DFT results

MgSb2O6 [P42/mnm], temperature: 300, grain: 100 by Boltzmann equation in PET-MAD, on a structure that the potential relaxed and DFT didn't -> direction-averaged κL for 100 nm grains at 300 K from the phonon BTE with an MLIP 13.69 W/m·K